{"formula": "Y₈Ge₃Se₄S", "sg": "R3̄m, No. 166", "xc": "DFT-r2SCAN", "closest Y–Ge contact distance [Å]": 2.83, "closest Y–S contact distance [Å]": 2.86, "closest Y–Se contact distance [Å]": 2.94}
{"formula": "Be2V", "sg": "P63/mmc", "case": "on the lattice of Be2Mo", "xc": "DFT-PBEsol", "electron-phonon resistivity at 300 K [μΩ cm]": 38.7}